DFT results

compound; symmetry; system; method; remark; result
PdZr₂S₄; Cm; -; r²SCAN; -; elastic modulus c46 -14.7 GPa
SrCa₂Ag(100) slab; Cmcm; SrCa₂Ag-terminated, with SrCa₂Ag beneath; r²SCAN; -; average surface stress (fxx + fyy)/2 (positive in tension) 0.6 N/m
Sr₅P₄; Cmce; -; r2SCAN+rVV10; -; "per-atom electron population of the occupied P(3p) states 4.7; occupied P 3p band center relative to the valence band maximum -1.68 eV"
ordered Cd₀.₂Zn₀.₈Se₀.₈S₀.₂; Imm2; -; r²SCAN; -; "electron Fröhlich coupling constant 0.417; e⁻ polaron binding energy 13 meV; polaron-renormalized electron effective mass 0.14 m_0; hole Fröhlich parameter αh 0.939; Eb (hole polaron) 30 meV; average ħω_LO 31 meV"
Ag3VO4; I-42m; holes; r2SCAN + SOC; The undoped crystal's own electrons and holes change the coefficient by 10 μV/K or more up to 10¹⁸ per cm³ at 600 K and up to 10¹⁹ at 900 K, and the second set's often at heavier doping and lower temperature too. Those values, of which some even have their sign reversed, hang on the gap, and on giving electrons and holes the same relaxation time. r2SCAN usually makes a gap too narrow. HSE06 gives these bands a gap of 1.98 eV; "S at carrier concentration 1e+18 cm⁻³ and T = 600 K 743 μV K⁻¹; S at carrier concentration 1e+19 cm⁻³ and T = 600 K 566 μV K⁻¹; S at carrier concentration 1e+20 cm⁻³ and T = 600 K 369 μV K⁻¹; S at carrier concentration 1e+21 cm⁻³ and T = 600 K 178 μV K⁻¹"
potassium hyperoxide; C2/c; -; r²SCAN; has imaginary modes; "frequency of the most unstable phonon mode -58 1/cm; max. phonon frequency 1202 1/cm"
Rb5CuSb2; R-3m; -; HSE; -; calculated bandgap 1.2 eV
CuInGeSe₄; I-4; -; r2SCAN+rVV10 and r2SCAN; signs depend on the cell's orientation; "piezoelectric constant e14 0.09 C m⁻²; piezoelectric constant e15 0.11 C m⁻²; piezoelectric constant e31 0.12 C m⁻²; piezoelectric constant e36 0.24 C m⁻²"
ErV₂Al₂₀; Fd-3m; -; r²SCAN; -; "CIELAB lightness 85; CIELAB a* 0.00; color parameter b* 2; CIELAB chroma C* 2"
Ti₅CN₄; R-3m; -; r²SCAN; -; "lattice vibrational free energy at 50 K 75 meV/atom; lattice vibrational free energy at 100 K 75 meV/atom; lattice vibrational free energy at 200 K 69 meV/atom; lattice vibrational free energy at 298 K 58 meV/atom; lattice vibrational free energy at 600 K -13 meV/atom; lattice vibrational free energy at 1000 K -160 meV/atom"
Sr₆Y₂Al₄O₁₅; C2; p-type carriers; r2SCAN + SOC; The holes are so heavy that they may hop rather than move in bands, which the calculation assumes; "S at carrier concentration 1e+18 cm⁻³ and T = 300 K 691 μV K⁻¹; S at carrier concentration 1e+19 cm⁻³ and T = 300 K 493 μV K⁻¹; S at carrier concentration 1e+20 cm⁻³ and T = 300 K 301 μV K⁻¹; S at carrier concentration 1e+21 cm⁻³ and T = 300 K 138 μV K⁻¹"
Li₂Sr₃Sn₂; Immm; -; r²SCAN; -; volume 35 Å3/atom